DFT results

compound  space group  theory  elastic constant (C46) [GPa]
Sr2Ca3Pt2  C2/m  r²SCAN  -3.2